Formula & Symmetry & Functional & Remark & Result \\
\hline
orthorhombic CuGaTeS & I2_12_12_1 & r²SCAN & - & electron polaron coupling constant α 0.152; polaron binding energy for electrons 5.0 meV; conduction-band polaron mass 0.13 m0; hole Fröhlich parameter αh 0.277; polaronic binding energy of a hole 9.0 meV; mean longitudinal optical phonon energy 33 meV \\
TlBa2SbO6 & Fm-3m & r2SCAN + spin-orbit coupling & The undoped crystal's own electrons and holes change the coefficient by 10 μV/K or more up to 10¹⁹ per cm³ at 300 K, up to 10²⁰ at 600 K and up to 10²¹ at 900 K, and the second set's often at heavier doping and lower temperature too. Those values, of which some even have their sign reversed, hang on the gap, and on giving electrons and holes the same relaxation time. r2SCAN usually makes a gap too narrow. HSE06 gives these bands a gap of 1.10 eV & intrinsic S at 300 K -275 μV K⁻¹; intrinsic S at 600 K -135 μV K⁻¹; intrinsic S at 900 K -105 μV K⁻¹ \\
orthorhombic KSr4(BO3)3 & Ama2 & r²SCAN & - & K-projected mean phonon frequency 120 cm^-1; Sr-projected mean phonon frequency 149 cm^-1; B-projected mean phonon frequency 887 cm^-1; O-projected mean phonon frequency 447 cm^-1 \\
tetragonal CaRuCuGe2 & I-4m2 & r²SCAN & - & elastic constant C11 156 GPa; elastic constant C12 57.1 GPa; elastic constant C13 79.2 GPa; elastic constant C33 143 GPa; elastic constant C44 58.2 GPa; elastic constant C66 44.5 GPa \\
rhombohedral Li4Tb3BiS8 & R-3m & r2SCAN shifted to the HSE06 gap & - & ordinary-ray index of refraction at a wavelength of 589 nm 2.67; n (E ∥ c, λ = 589 nm) 2.53 \\
rhombohedral Sc2PdZn16 & R3m & r²SCAN & - & color coordinate L* 78; redness (a*) 2; CIE 1976 b* coordinate -2; chroma (C*ab) 3 \\
HgZnS2 & P-4m2 & HSE06 & - & electronic contribution to the dielectric constant 6.31; refractive index (RI) 2.51; birefringence 0.022; reflectivity below the band gap 0.185; electronic contribution to the polarizability 13.8 Å³ per formula unit \\
AgTeSe2 & P4/mmm & r2SCAN+rVV10 & - & average Ag Bader charge 0.40 e; average Te Bader charge 0.47 e; average Se Bader charge -0.44 e \\
monoclinic SrUO2(TeO3)2 & C2/m & r2SCAN+rVV10 & - & average Sr Bader charge 1.69 e; average U Bader charge 3.04 e; average Te Bader charge 2.37 e; average O Bader charge -1.19 e \\
orthorhombic CaIrSn2 & Cmcm & r²SCAN & - & number of 5d electrons per iridium atom in filled states 8.3; centre of gravity of the occupied Ir 5d states with respect to the Fermi energy -2.69 eV; number of 5s electrons per tin atom in filled states 1.5; centre of gravity of the occupied Sn 5s states with respect to the Fermi energy -7.79 eV; number of 5p electrons per tin atom in filled states 2.9; centre of gravity of the occupied Sn 5p states with respect to the Fermi energy -3.30 eV \\
rhombohedral K2Ag2MgCl6 & R-3m & HSE06 & - & calculated Eg (direct) 4.11 eV; calculated fundamental gap including spin–orbit effects 4.04 eV \\
monoclinic silver(I) selenite (Ag2SeO3) & P2_1/c & r²SCAN & - & vibrational free energy at 50 K 46 meV/atom; vibrational free energy at 100 K 40 meV/atom; vibrational free energy at 200 K 19 meV/atom; vibrational free energy at 298 K -11 meV/atom; vibrational free energy at 600 K -144 meV/atom; vibrational free energy at 1000 K -377 meV/atom \\